indium selenide InSe in Pnnm by r2SCAN+rVV10 → volumetric mass density 6.11 g/cm^3, formation energy with respect to competing phases 16 meV per atom, atomization energy per atom 3.31 eV/atom [experimental value: InSe (rhombohedral, R3m): density 5.59 g/cm³]
Mn2GeO5 in Pmmn by r2SCAN+U+rVV10 → formation energy -1.83 eV/atom